Simulation summary

DFT-r2SCAN predicts that CdLa3NaO6 (space group R-3c) has a conventional cell volume (hexagonal axes) of 985.4 Å³, a number of formula units Z of 6 and a volume per atom of 14.93 Å³. SevenNet-0 (machine-learned potential) predicts that NbLi2PO6 (space group R3) has a unit cell volume (hexagonal axes) of 299.8 Å³, a number of formula units Z of 3 and a volume per atom of 9.995 Å³. DFT (LDA) predicts that Co3VTe4 (space group P-43m) has a unit cell volume (8 atoms) of 164.4 Å³. TPSS predicts that MoVTa2 (space group Fm-3m) has a cell volume V (16 atoms) of 258.7 Å³ and a volume per atom of 16.17 Å³. r2SCAN+rVV10 predicts that MoO2 (space group P63/mmc) has a unit cell volume of 66.90 Å³ and a number of atoms in the cell of 6. DFT-r2SCAN predicts that Ru2ZrSi (space group Fm-3m) has a conventional cell volume (16 atoms) of 236.1 Å³. DFT-r2SCAN predicts that RhAl2La3O9 (space group P-3m1) has a unit cell volume of 169.7 Å³ and a number of atoms in the cell of 15. rVV10 gives CdSnO2 (space group Cmc21) a unit cell volume (Z = 4) of 253.8 Å³.